* LiBaI3 in R-3c, No. 167: r2SCAN+rVV10 net magnetization 0.00 Bohr magnetons per atom
* RbAlTe2 in I-42d: r2SCAN meta-GGA net magnetization 0.00 Bohr magnetons per atom
* β-Si3N4 in P63/m: HSE06 hybrid DFT net magnetization 0.00 Bohr magnetons per atom
* NaRaNiGe in Cmcm, No. 63: r2SCAN meta-GGA net magnetization 0.00 Bohr magnetons per atom
* LaYSc in I4mm, No. 107: r2SCAN meta-GGA net magnetization 0.26 Bohr magnetons per atom
* Gd4Th3O12 in P-1, No. 2: r2SCAN meta-GGA net magnetization 0.00 Bohr magnetons per atom
* V2IrBe3 in R-3m: r2SCAN meta-GGA net magnetization 0.00 Bohr magnetons per atom
* RaCrF6 in R-3m, No. 166: r2SCAN+rVV10 (remark: the magnetic order is undecided) net magnetization 0.25 Bohr magnetons per atom
* BeB6 in C2/m, No. 12: DFT (PBE) net magnetization 0.00 Bohr magnetons per atom
* TaRhSi in Pnma, No. 62: r2SCAN meta-GGA net magnetization 0.00 Bohr magnetons per atom
* K2BeSiO4 in I-4: r2SCAN meta-GGA net magnetization 0.00 Bohr magnetons per atom
* BaY2Pb2 in I4/mmm, No. 139: DFT (PBE) net magnetization 0.00 Bohr magnetons per atom
* Cs3Ni2O5 in Cm, No. 8: r2SCAN+rVV10 (remark: the magnetic order is undecided) net magnetization 0.10 Bohr magnetons per atom
* LiNiO2 (lithium nickelate) in I4_1/amd, No. 141: r2SCAN+U net magnetization 0.00 Bohr magnetons per atom
* NaMn2AcO6 in Fm-3m: r2SCAN meta-GGA net magnetization 0.00 Bohr magnetons per atom
* AgAlSiSe4 in I-4: r2SCAN meta-GGA net magnetization 0.00 Bohr magnetons per atom
* NaCu2S2 in P-3m1, No. 164: r2SCAN+rVV10 net magnetization 0.00 Bohr magnetons per atom
* K2HfSe3 in R-3, No. 148: r2SCAN+rVV10 net magnetization 0.00 Bohr magnetons per atom
* SnTe2 (tin ditelluride) in P3m1, No. 156: r2SCAN meta-GGA net magnetization 0.00 Bohr magnetons per atom
* CaEr2Hg6 in P6/mmm: DFT (PBEsol) (remark: 4f moments left out) net magnetization 0.00 Bohr magnetons per atom
* Mn3GaAl5Ge in Cmcm: r2SCAN meta-GGA (remark: the magnetic order is undecided) net magnetization 0.26 Bohr magnetons per atom
* AgI in P63/mmc: r2SCAN meta-GGA net magnetization 0.00 Bohr magnetons per atom
* Li2Be2SiTe5 in Imm2, No. 44: r2SCAN meta-GGA net magnetization 0.00 Bohr magnetons per atom
* CsRbPd2Te4 in C222_1, No. 20: r2SCAN+rVV10 net magnetization 0.00 Bohr magnetons per atom
* Hg2CdO2(SO4) in P-1, No. 2: DFT (PBE) net magnetization 0.00 Bohr magnetons per atom
* Ag3SI in R3: r2SCAN+rVV10 net magnetization 0.00 Bohr magnetons per atom
* Lu3Hf3TaO13 in R3: r2SCANh net magnetization 0.00 Bohr magnetons per atom
* Mg2Ir3Ge in P6_3/mmc, No. 194: DFT (PBEsol) net magnetization 0.00 Bohr magnetons per atom
* La2CrO6 in C2/c, No. 15: r2SCAN meta-GGA net magnetization 0.00 Bohr magnetons per atom
* Pb3GeTe4 in R3m: r2SCAN+rVV10 net magnetization 0.00 Bohr magnetons per atom
* Mg4PdPt in I4/mcm, No. 140: DFT (PBE) net magnetization 0.00 Bohr magnetons per atom
* Pb4TeBr6 in Imm2: r2SCAN+rVV10 net magnetization 0.00 Bohr magnetons per atom